As measured, MnS2 (Pa-3) has an ordered moment of 5 μB (for Mn, 4.2 K). DFT-LDA gives MnS2 (manganese disulphide) [P63mc, No. 186] (AFM ↑↓↑↓) a largest spin moment on one atom of 2.173 μB and an energy relative to the parallel start of -6.642 meV per Mn atom.
r2SCAN+D4 predicts that Sr7Bi3O2 [I4/mmm, No. 139] (remark: doubtful) has a density of states within about 0.4 eV of the Fermi level of 0.423 states/eV per atom.
DFT (r2SCAN) predicts that BiIn2IrO8 [Cmmm, No. 65] has an elastic constant (C44) of 64.5 GPa, an elastic constant (C55) of 88.6 GPa and an elastic constant (C66) of 24.1 GPa.
DFT (r2SCAN) gives LuCu4Al8 [I4/mmm] an interband ε2 (3 eV) of 21 and an interband ε2 (5 eV) of 6.3.